Task: estimate the MACE-MPA-0+D3(BJ) (machine-learned potential) result for In2BiPO8 [Immm].
Answer: volume of the unit cell 288.1 Å³ and number of formula units Z 2

Q: What does AM05 give for Hf2ZrAlC4 [Pmmm]?
A: The unit cell volume (Z = 1) is 94.64 Å³ and the volume per atom is 11.83 Å³.

Q: What does r2SCANh give for Sr4As2O [I4/mmm]?
A: The unit cell volume (Z = 2) is 383.3 Å³ and the volume per atom is 27.38 Å³.

Task: estimate the DFT (r2SCAN) result for Ce2CS [R-3m].
Answer: unit cell volume (hexagonal axes) 255.8 Å³, number of formula units Z 3 and volume per atom 21.32 Å³

Q: What does vdW-DF3-opt1 give for HgZnC4N4S4 [I-4] (remark: doubtful: it relaxed to a cell whose proportions differ from the given one's by over 8%)?
A: The volume of the unit cell is 510.1 Å³ and the number of formula units Z is 2.

Q: What does DFT (r2SCAN) give for Y2MgZr3N6 [C2/m]?
A: The unit cell volume is 304.1 Å³ and the number of formula units Z is 2.

Q: What does PET-OMat-S (machine-learned potential) give for gamma′-Ni3Al [Pm-3m]?
A: The cell volume is 44.92 Å³ and the number of formula units Z is 1.

Q: What does DFT-PBE give for CuGeAs [F-43m]?
A: The volume of the unit cell is 220.9 Å³ and the number of atoms in the cell is 12.

Task: estimate the PET-OMat-S (machine-learned potential) result for TaMnFeSn [F-43m].
Answer: volume of the unit cell (16 atoms) 231.0 Å³

Task: estimate the DFT-PBEsol result for CsCl-type ZrRh.
Answer: cell volume V (2 atoms) 34.45 Å³

Q: What does DFT (r2SCAN) give for rhombohedral perovskite BiAlO3?
A: The conventional cell volume (hexagonal axes) is 332.7 Å³, the number of formula units Z is 6 and the volume per atom is 11.09 Å³.

Q: What does CHGNet 0.3.0 (machine-learned potential) give for Cu3TaS2Te2 [Cmm2]?
A: The cell volume (16 atoms) is 376.8 Å³.

Task: estimate the DFT-PBE result for LaCdGa [P-6m2].
Answer: unit cell volume 77.50 Å³, number of atoms in the cell 3 and volume per atom 25.83 Å³

Task: estimate the DFT (r2SCAN) result for YMnFe [Imma].
Answer: cell volume 220.3 Å³ and number of formula units Z 4

Q: What does DFT-PBE give for Fe2PtPd3Ni6 [Pmm2]?
A: The volume of the unit cell is 152.3 Å³, the number of atoms in the cell is 12 and the volume per atom is 12.69 Å³.

Q: What does hybrid DFT (HSE06) give for SrPtZnAl2 [I4mm]?
A: The volume of the conventional unit cell (Z = 2) is 206.4 Å³ and the volume per atom is 20.64 Å³.

Q: What does DFT (r2SCAN) give for SrEuCl2F2 [P4mm]?
A: The unit cell volume is 117.7 Å³, the number of atoms in the cell is 6 and the volume per atom is 19.61 Å³.

Task: estimate the DFT (r2SCAN) result for ScZr2As [Cmcm].
Answer: unit cell volume (Z = 4) 336.7 Å³ and volume per atom 21.04 Å³

Task: estimate the MACE-MPA-0 (machine-learned potential) result for ordered Sn0.5Si0.5O2 [P21].
Answer: volume of the conventional unit cell (12 atoms) 188.8 Å³

Task: estimate the DFT (r2SCAN) result for HfPtSn [F-43m].
Answer: unit cell volume 255.4 Å³, number of atoms in the cell 12 and volume per atom 21.28 Å³

Q: What does r2SCAN+rVV10 give for Cu2BeI4 [I-42m]?
A: The cell volume (Z = 2) is 402.6 Å³ and the volume per atom is 28.76 Å³.

Task: estimate the DFT (r2SCAN) result for CsPO3 [Pnma].
Answer: volume of the unit cell (20 atoms) 396.6 Å³

Task: estimate the DFT-PBEsol result for Ruddlesden-Popper Sr2SnO4 [I4/mmm].
Answer: unit cell volume (14 atoms) 207.3 Å³ and volume per atom 14.81 Å³

Q: What does PET-OMAD-S (machine-learned potential) give for ordered Ba0.2Sr0.8O [C2/m]?
A: The volume of the conventional unit cell (20 atoms) is 352.4 Å³.

Q: What does r2SCAN+SOC give for TaTi3C2 [Pm]?
A: The volume of the unit cell is 80.01 Å³ and the number of formula units Z is 1.

Q: What does hybrid DFT (HSE06) give for MgRhZn [Amm2]?
A: The volume of the unit cell (Z = 4) is 176.6 Å³.

Q: What does hybrid DFT (HSE06) give for Hg3SeS2 [Cc]?
A: The cell volume V is 650.2 Å³, the number of atoms in the cell is 24 and the volume per atom is 27.09 Å³.

Task: estimate the MS1 result for SnCd3Te4 [I-42m].
Answer: volume of the conventional unit cell (16 atoms) 604.2 Å³

Q: What does SevenNet-0 (machine-learned potential) give for Ti4FeCo5Ga2 [Amm2]?
A: The unit-cell volume (Z = 2) is 311.7 Å³.

Task: estimate the DFT (r2SCAN) result for AgZnAlSe3 [P1].
Answer: conventional cell volume (6 atoms) 144.1 Å³ and volume per atom 24.02 Å³

Q: What does PET-MAD-S 1.6 (machine-learned potential) give for Ti5Pt [Cmmm]?
A: The unit-cell volume (Z = 2) is 198.8 Å³.

Q: What does hybrid DFT (HSE06) give for Y6Pb3O2 [I4/mmm]?
A: The cell volume (22 atoms) is 542.7 Å³ and the volume per atom is 24.67 Å³.